Simulation summary

WLuSr2O6 (C2/m); PET-OMAD-S (machine-learned potential); volume of the unit cell: 270.8 Å³; number of atoms in the cell: 20
Al4PNSb2 (P-4m2); r2SCAN; conventional cell volume: 167.7 Å³; number of formula units Z: 1
PbZr3Sr4O12 (Im-3m); WC; unit cell volume: 569.5 Å³; number of atoms in the cell: 40
Sn2Co (I4/mcm); HISS; conventional cell volume: 207.9 Å³; number of atoms in the cell: 12
Pt2HfS4Se2 (P-3m1); rev-vdW-DF2; volume of the unit cell (9 atoms): 187.8 Å³; volume per atom: 20.87 Å³
SnSi3C2Ge2 (Pm); r2SCAN; volume of the unit cell: 132.8 Å³; number of atoms in the cell: 8
C24H30Co2N4O16 (P-1); r²SCAN+rVV10; conventional cell volume: 677.9 Å³; number of formula units Z: 1
Cs6NiAs2 (Cmcm); r2SCAN; unit cell volume: 2595 Å³; number of formula units Z: 4
AlSe (P63/mmc); HSE06+D3; unit-cell volume: 191.0 Å³; number of formula units Z: 4
Li4GaBr5 (I4/m); PBEsol; cell volume (20 atoms): 441.3 Å³; volume per atom: 22.06 Å³
ReO3 (P6/mmm); PBEsol+SOC; unit-cell volume: 41.48 Å³; number of formula units Z: 1
HgF2 (P63/mmc); PBE; cell volume V: 82.62 Å³; number of formula units Z: 2
MoAu2Pd2Te5 (P-1); r²SCAN+rVV10; unit cell volume: 1886 Å³; number of formula units Z: 8; volume per atom: 23.57 Å³
CoCr5B4 (P4/m); PBE; unit-cell volume (Z = 1): 88.40 Å³
HfCoN (P4/nmm); r2SCAN; unit cell volume: 70.44 Å³; number of atoms in the cell: 6; volume per atom: 11.74 Å³
Bi (Im-3m); r2SCAN; cell volume V (2 atoms): 62.53 Å³
Ni2Mn4As (P4/mmm); r2SCAN; volume of the conventional unit cell (Z = 1): 103.6 Å³
AgZr2 (I4/mmm); MEAM (force field); volume of the unit cell (Z = 2): 127.4 Å³
NiCo3Rh2 (C2/m); SevenNet-l3i5 (machine-learned potential); unit cell volume (12 atoms): 146.2 Å³
NaLiTe (Pnma); HSE06; unit-cell volume (12 atoms): 292.3 Å³
Pb2SSe (Pmm2); PET-MAD-S 1.6 (machine-learned potential); unit cell volume: 113.3 Å³; number of formula units Z: 1; volume per atom: 28.32 Å³
AlZnNi3Ca (P2/m); PBEsol; unit cell volume: 87.19 Å³; number of atoms in the cell: 6
hcp Cd (P63/mmc); SevenNet-0 (machine-learned potential); volume of the conventional unit cell: 45.94 Å³; number of atoms in the cell: 2; volume per atom: 22.97 Å³
Cu3AuPd (C2/c); r²SCAN+rVV10; unit cell volume (Z = 4): 264.4 Å³
rhombohedral Sb2Se3; PBE+D3(BJ); unit cell volume (hexagonal axes): 393.7 Å³; number of formula units Z: 3
Mg2PbN (P63/mmc); r2SCAN; cell volume (8 atoms): 140.7 Å³
Au2CuSbSe4 (I-42m); HSE06; unit cell volume (16 atoms): 410.0 Å³
Ru2CeB2 (Fddd); r2SCAN; volume of the conventional unit cell (40 atoms): 587.2 Å³
C3BrN (P21/m); rVV10 (remark: doubtful: it relaxed to a cell whose proportions differ from the given one's by over 8%); volume of the unit cell: 183.5 Å³; number of formula units Z: 2; volume per atom: 18.35 Å³
PtZrSi (P4222); PBEsol; unit cell volume (12 atoms): 228.4 Å³
Sn2Ni (I4/mcm); PET-OMat-S (machine-learned potential); conventional cell volume (12 atoms): 232.4 Å³
L12 In3Tm; r2SCAN; volume of the unit cell: 95.72 Å³; number of formula units Z: 1; volume per atom: 23.93 Å³